Compound & Space group & Method & Result \\
\hline
Hg8MgCdSe8Te2 & C2, No. 5 & PBEsol & unit cell volume 1193 Å³; number of formula units Z 2; volume per atom 29.82 Å³ \\
cesium silver bismuth chloride double perovskite & Fm-3m, No. 225 & revTPSS & unit cell volume 1278 Å³; number of atoms in the cell 40 \\
In3AlO6 & R-3, No. 148 & r²SCAN+rVV10 & unit cell volume (hexagonal axes) 704.4 Å³; number of formula units Z 6 \\
La6MnSb15 & Imm2, No. 44 & r²SCAN+rVV10 & unit cell volume 1322 Å³; number of atoms in the cell 44 \\
Zr3NbCN3 & Amm2, No. 38 & TM & unit cell volume 189.9 Å³; number of atoms in the cell 16 \\
Li2Pd & Fm-3m & r2SCAN & unit cell volume (12 atoms) 210.7 Å³ \\
Ba6Pd2I3Br & C2/m & r²SCAN+rVV10 & unit cell volume 963.1 Å³; number of formula units Z 2 \\
Cu3SbS4 & P-43m, No. 215 & PET-MAD-S 1.6 (machine-learned potential) & unit cell volume 167.9 Å³; number of formula units Z 1 \\
HfNbSi2C4 & P3m1, No. 156 & r²SCAN-L & unit cell volume (Z = 1) 101.6 Å³; volume per atom 12.71 Å³ \\
FrZnI3 & Cmc21, No. 36 & HSE06 & unit cell volume 996.2 Å³; number of formula units Z 4 \\
α-hexalithium uranate & - & PBEsol & unit cell volume (hexagonal axes) 444.5 Å³; number of formula units Z 3 \\
forsterite (magnesium orthosilicate) & - & PBEsol & unit cell volume 291.5 Å³; number of formula units Z 4 \\